Simulation summary

TiO2(B) (C2/m) / r²SCAN / volume of the conventional unit cell: 285.4 Å³ / number of formula units Z: 8
tetragonal CaBeSi (P4/nmm, no. 129) / r²SCAN / unit cell volume: 108.9 Å³ / number of atoms in the cell: 6 / volume per atom: 18.15 Å³
rhombohedral Y2PI2 (R-3m, no. 166) / r²SCAN+rVV10 / unit cell volume (hexagonal axes): 457.0 Å³ / number of formula units Z: 3
trigonal RbNaTeCl6 (P312, no. 149) / GGA-PBEsol / unit cell volume: 298.0 Å³ / number of atoms in the cell: 9